Calculated properties

Task: estimate the r2SCAN result for MgZrNiCu (F-43m).
Answer: states at the Fermi level per eV per atom of its element (Zr 4d) 1.45, states at the Fermi level per eV per atom of its element (Ni 3d) 0.64 and states at the Fermi level per eV per atom of its element (Cu 3d) 0.20

Q: What does r2SCAN+U+rVV10 give for TiOSCl₆ (P1̄, #2)?
A: The electron mass (at 18° from [111]) is 4.8 m_e, the electron mass (at 17° from b) is 7.2 m_e and the electron mass (at 18° from [10−1]) is 9.9 m_e.

Task: estimate the r2SCAN+U result for ZnVP₂O₇ (P1̄, #2).
Answer: quadrupole coupling size (V) 2.65 MHz and highest NQR line (V) 0.535 MHz

Task: estimate the r2SCAN result for TaNb (Cmmm, #65).
Answer: volume 18.0 Å³/atom